| Crystal | Space group | System | Method | Remark | Result |
|---|---|---|---|---|---|
| Zr2ON2 | P1 | N vacancy, site 1a at 0.49 0.8 0.52 | HSE06 hybrid DFT | further charges may be stable | trap level E$_t$ − E$_v$ (2+/3+) 1.56 eV; trap depth E$_c$ − E$_t$ (2+/3+) 1.09 eV; trap level E$_t$ − E$_v$ (1+/2+) 2.01 eV; trap depth E$_c$ − E$_t$ (1+/2+) 0.64 eV |
| HfZrO4 | Pc | La on Hf's site next to La on Zr's site, an ordered alloy | HSE06 hybrid DFT | the host may rearrange around La_Hf–La_Zr(+2); the host may rearrange around La_Hf–La_Zr(+1) | trap level E$_t$ − E$_v$ (1+/2+) 0.52 eV; trap depth E$_c$ − E$_t$ (1+/2+) 5.06 eV |
| baddeleyite (ZrO$_2$) | - | titanium-hafnium pair (TiZr–HfZr) | r2SCAN meta-GGA | - | trap level E$_t$ − E$_v$ (1-/0) 3.35 eV; trap level E$_t$ − E$_v$ (2-/1-) 4.24 eV |
| amorphous InGaZnO4 | - | Sb on In's site, mean over sites | HSE06 hybrid DFT | this method failed its lab check; a learned potential made the glass | trap level E$_t$ − E$_v$ (0/1+) 1.81 eV; trap depth E$_c$ − E$_t$ (0/1+) 0.88 eV; trap level E$_t$ − E$_v$ (0/2+) 2.23 eV; trap depth E$_c$ − E$_t$ (0/2+) 0.46 eV |
| w-AlN | - | sulfur-beryllium pair (SN–BeAl) | r2SCAN meta-GGA | at or just beyond a band edge in HSE06 | trap level E$_t$ − E$_v$ (1-/0) 5.13 eV |
| beta-Li3TaO4 | C2/c | Ta on Li's site, site 8f at 0.04 0.1 0.13 | DD-RSH-CAM | further charges may be stable | trap level E$_t$ − E$_v$ (2+/4+) 5.05 eV; trap depth E$_c$ − E$_t$ (2+/4+) 2.90 eV; trap level E$_t$ − E$_v$ (1+/2+) 5.44 eV; trap depth E$_c$ − E$_t$ (1+/2+) 2.51 eV; trap level E$_t$ − E$_v$ (0/1+) 5.91 eV; trap depth E$_c$ − E$_t$ (0/1+) 2.04 eV |
| 2H-MoS$_2$ | No. 194 | nitrogen-fluorine pair (NS–FS) | r2SCAN meta-GGA | - | trap level E$_t$ − E$_v$ (1-/0) 0.95 eV |
| alpha-quartz GeO$_2$ | - | hydrogen-vacancy pair (H$_{i}$–V$_{O}$) | r2SCAN meta-GGA | - | trap level E$_t$ − E$_v$ (1-/1+) 3.70 eV |